Calculated properties

Task: estimate the PBE result for Li3TaO4 in Pmn21.
Answer: cell volume 186.0 Å³ and number of formula units Z 2

Task: estimate the PET-OMAD-S+D3(BJ) (machine-learned potential) result for MoSeTe in #186.
Answer: volume of the conventional unit cell 123.6 Å³ and number of atoms in the cell 6

Task: estimate the PET-OMAD-S (machine-learned potential) result for InGa2Al3P6 in #1.
Answer: volume of the unit cell (12 atoms) 253.4 Å³

Q: What does PBE give for Mg4LaFe in #189?
A: The unit cell volume (Z = 3) is 419.4 Å³.

Task: estimate the MACE-MPA-0 (machine-learned potential) result for MgCd4STe4 in #8.
Answer: volume of the unit cell 679.1 Å³, number of formula units Z 2 and volume per atom 33.95 Å³

Q: What does MACE-MPA-0 (machine-learned potential) give for BaSc2ZrS4 in #12?
A: The cell volume V (16 atoms) is 356.8 Å³ and the volume per atom is 22.30 Å³.

Q: What does PBEsol give for Cu2HgGeS2Te2 in #5?
A: The unit cell volume (Z = 2) is 375.2 Å³.

Task: estimate the r2SCAN result for PrBiCu2O2Se2 in #99.
Answer: volume of the unit cell (8 atoms) 140.6 Å³

Q: What does r2SCAN+rVV10 give for Na2Pd4Pt3S8 in #71?
A: The volume of the conventional unit cell is 622.5 Å³, the number of formula units Z is 2 and the volume per atom is 18.31 Å³.

Task: estimate the r2SCAN result for Sc4Ir3Pt in R-3m.
Answer: volume of the unit cell (hexagonal axes) 404.9 Å³ and number of atoms in the cell 24

Q: What does WC give for Li4HfS4 in #121?
A: The unit cell volume is 388.8 Å³ and the number of formula units Z is 2.

Task: estimate the r2SCAN result for Bi13O20 in #146.
Answer: cell volume V (hexagonal axes) 3293 Å³ and number of formula units Z 6

Q: What does r2SCAN+rVV10 give for Rb2ZnTe2 in #59?
A: The unit-cell volume (Z = 2) is 385.5 Å³ and the volume per atom is 38.55 Å³.

Task: estimate the PBEsol result for TaW4Ru4 in #139.
Answer: unit-cell volume 272.4 Å³ and number of formula units Z 2

Q: What does r2SCAN+rVV10 give for CdHgSeTe in #160?
A: The unit-cell volume (hexagonal axes) is 380.3 Å³ and the number of atoms in the cell is 12.

Q: What does r2SCAN+U give for Ba2Fe4Cr2O11 in #5?
A: The conventional cell volume is 1071 Å³ and the number of atoms in the cell is 76.